Simulation summary

According to r2SCAN+rVV10, a-AlYZrO$_x$ (Al:Y:Zr = 50:38:12) (remark: a learned potential made the glass) has a Cahill–Pohl κ$_{min}$ at 300 K of 1.1 W/mK, a Cahill minimum lattice thermal conductivity κ$_{min}$ at high temperature of 1.3 W/mK, a v$_L$ of 6.25 km s⁻¹ and a shear wave speed of 3.36 km s⁻¹.
At the r2SCAN+rVV10 level, amorphous aluminum boron oxide (B/(Al+B) = 0.5) (remark: a learned potential made the glass) shows a Cahill–Pohl κ$_{min}$ at 300 K of 1.3 W/mK, a Cahill minimum lattice thermal conductivity κ$_{min}$ at high temperature of 1.5 W/mK, a v$_L$ of 6.48 km s⁻¹ and a shear wave speed of 3.66 km s⁻¹.
At the r2SCAN+rVV10 level, a-Hf-Al-Sr-O-N (cation ratio Hf:Al:Sr = 54:23:23, N/(N+O) = 0.5) (remark: a learned potential made the glass) shows a Cahill–Pohl κ$_{min}$ at 300 K of 0.85 W/mK, a Cahill minimum lattice thermal conductivity κ$_{min}$ at high temperature of 0.93 W/mK, a v$_L$ of 4.79 km s⁻¹ and a shear wave speed of 2.52 km s⁻¹.
According to r2SCAN+rVV10, amorphous Si76Na24 oxide (remark: a learned potential made the glass; the cells have voids) has a Cahill–Pohl κ$_{min}$ at 300 K of 0.99 W/mK, a Cahill minimum lattice thermal conductivity κ$_{min}$ at high temperature of 1.1 W/mK, a v$_L$ of 5.38 km s⁻¹ and a shear wave speed of 3.27 km s⁻¹.
According to r2SCAN+rVV10, aluminum phosphorus sodium oxide glass (P/(Al+P+Na) = 0.25, Na/(Al+P+Na) = 0.13) (remark: a learned potential made the glass) has a Cahill–Pohl κ$_{min}$ at 300 K of 1.1 W/mK, a Cahill minimum lattice thermal conductivity κ$_{min}$ at high temperature of 1.3 W/mK, a v$_L$ of 6.11 km s⁻¹ and a shear wave speed of 3.45 km s⁻¹.
According to r2SCAN+rVV10, amorphous Si52La25Zr23 oxynitride with 12% N (remark: a learned potential made the glass) has a Cahill–Pohl κ$_{min}$ at 300 K of 0.97 W/mK, a Cahill minimum lattice thermal conductivity κ$_{min}$ at high temperature of 1.1 W/mK, a v$_L$ of 5.42 km s⁻¹ and a shear wave speed of 2.93 km s⁻¹.
At the r2SCAN+rVV10 level, amorphous Sb40Ge24Se36 (remark: a learned potential made the glass; its conductivities tend to be high) shows a Cahill–Pohl κ$_{min}$ at 300 K of 0.31 W/mK, a Cahill minimum lattice thermal conductivity κ$_{min}$ at high temperature of 0.32 W/mK, a v$_L$ of 2.59 km s⁻¹ and a shear wave speed of 1.43 km s⁻¹.
According to r2SCAN+rVV10, a-Zr-Al-Hf-Y-O-N (cation ratio Zr:Al:Hf:Y = 47:31:11:11, N/(N+O) = 0.12) (remark: a learned potential made the glass) has a Cahill–Pohl κ$_{min}$ at 300 K of 1.1 W/mK, a Cahill minimum lattice thermal conductivity κ$_{min}$ at high temperature of 1.3 W/mK, a v$_L$ of 5.95 km s⁻¹ and a shear wave speed of 3.08 km s⁻¹.
According to r2SCAN+rVV10, a-ZnInSnGaO$_x$ (Zn:In:Sn:Ga = 40:28:25:7) (remark: a learned potential made the glass) has a Cahill–Pohl κ$_{min}$ at 300 K of 0.91 W/mK, a Cahill minimum lattice thermal conductivity κ$_{min}$ at high temperature of 1.0 W/mK, a v$_L$ of 4.99 km s⁻¹ and a shear wave speed of 2.50 km s⁻¹.
According to r2SCAN+rVV10, amorphous Al75Sr15La10 oxynitride with 36% N (remark: a learned potential made the glass) has a Cahill–Pohl κ$_{min}$ at 300 K of 1.2 W/mK, a Cahill minimum lattice thermal conductivity κ$_{min}$ at high temperature of 1.4 W/mK, a v$_L$ of 6.79 km s⁻¹ and a shear wave speed of 3.73 km s⁻¹.
At the r2SCAN+rVV10 level, a-YSiO (atomic ratio Y:Si:O = 18.2:18.2:63.6) (remark: a learned potential made the glass) shows a Cahill–Pohl κ$_{min}$ at 300 K of 1.0 W/mK, a Cahill minimum lattice thermal conductivity κ$_{min}$ at high temperature of 1.2 W/mK, a v$_L$ of 5.67 km s⁻¹ and a shear wave speed of 3.04 km s⁻¹.
At the r2SCAN+rVV10 level, amorphous tin hafnium oxide (Sn$_{0.8}$Hf$_{0.2}$O$_2$) (remark: a learned potential made the glass) shows a Cahill–Pohl κ$_{min}$ at 300 K of 0.96 W/mK, a Cahill minimum lattice thermal conductivity κ$_{min}$ at high temperature of 1.1 W/mK, a v$_L$ of 5.14 km s⁻¹ and a shear wave speed of 2.72 km s⁻¹.
At the r2SCAN+rVV10 level, a-AsS (atomic ratio As:S = 25:75) (remark: a learned potential made the glass; its conductivities tend to be high) shows a Cahill–Pohl κ$_{min}$ at 300 K of 0.30 W/mK, a Cahill minimum lattice thermal conductivity κ$_{min}$ at high temperature of 0.31 W/mK, a v$_L$ of 2.44 km s⁻¹ and a shear wave speed of 1.29 km s⁻¹.
According to r2SCAN+rVV10, a-Al-Ba-O-N (cation ratio Al:Ba = 89:11, N/(N+O) = 0.43) (remark: a learned potential made the glass) has a Cahill–Pohl κ$_{min}$ at 300 K of 1.3 W/mK, a Cahill minimum lattice thermal conductivity κ$_{min}$ at high temperature of 1.7 W/mK, a v$_L$ of 7.54 km s⁻¹ and a shear wave speed of 4.19 km s⁻¹.